First-principles data

Ba5Ca3Cd2 [P1] by PBEsol → cell volume V 430.8 Å³, number of formula units Z 1
orthorhombic ZrCu2Ni2Ga [No. 44] by r2SCAN → unit-cell volume (12 atoms) 158.3 Å³
rhombohedral Ni3Ge4 [No. 166] by r2SCAN → volume of the conventional unit cell (hexagonal axes) 300.8 Å³, number of atoms in the cell 21
orthorhombic CsBaVS4 [No. 62] by r2SCAN+rVV10 → cell volume (Z = 4) 808.6 Å³
tetragonal LaNiBN [No. 129] by PBE → unit cell volume 104.8 Å³, number of atoms in the cell 8
tetragonal CaNbNO2 [No. 99] by HSE06 → unit-cell volume (5 atoms) 68.26 Å³
rhombohedral CdAs2S4 [No. 166] by rev-vdW-DF2 → unit-cell volume (hexagonal axes, Z = 3) 429.6 Å³, volume per atom 20.46 Å³
Ir4Pt2NiRhAl4 [I4mm] by HSE06 → unit cell volume (Z = 2) 324.8 Å³
triclinic PtO(SO4) [No. 2] by r2SCAN+D4 → unit cell volume (Z = 2) 170.4 Å³
rhombohedral HgZn4S2Te3 [No. 160] by PBEsol → cell volume (hexagonal axes, 30 atoms) 765.8 Å³, volume per atom 25.53 Å³
rhombohedral Li6AuSn [No. 166] by r2SCAN → cell volume V (hexagonal axes) 399.4 Å³, number of formula units Z 3
ε-iron monosilicide [No. 198] by PBE → unit cell volume 87.99 Å³, number of atoms in the cell 8, volume per atom 11.00 Å³
monoclinic FeCo3 [No. 15] by MEAM (force field) → conventional cell volume (16 atoms) 180.8 Å³
orthorhombic Ti2TaPt5 [No. 72] by r2SCAN → volume of the conventional unit cell 503.0 Å³, number of atoms in the cell 32
tetragonal Th2BiN2 [No. 139] by PET-OMat-S (machine-learned potential) → unit cell volume 236.5 Å³, number of formula units Z 2
monoclinic PtAu2CoSi4 [No. 6] by PBEsol → unit cell volume 119.0 Å³, number of atoms in the cell 8
cubic Li2BaCaH6 [No. 225] by LDA → unit cell volume 416.2 Å³, number of atoms in the cell 40, volume per atom 10.40 Å³
orthorhombic Hf4GaC2Te [No. 38] by PBEsol → volume of the conventional unit cell (16 atoms) 263.3 Å³
cubic Sn3Si5 [No. 215] by GFN1-xTB (tight binding) → cell volume 204.7 Å³, number of atoms in the cell 8
trigonal TiSn2S5Se [No. 156] by rVV10 → volume of the conventional unit cell (Z = 1) 205.9 Å³
Rh2CdGa3 [Fmmm] by r2SCAN → unit cell volume (Z = 4) 428.7 Å³
Na2SeO [P31m] by SevenNet-0 (machine-learned potential) → cell volume V (Z = 3) 243.5 Å³
LuMg3 [Pm-3m] by SevenNet-0 (machine-learned potential) → unit cell volume 98.33 Å³, number of atoms in the cell 4
tetragonal Eu5Ga2B8 [No. 127] by PBE+U → conventional cell volume (30 atoms) 513.0 Å³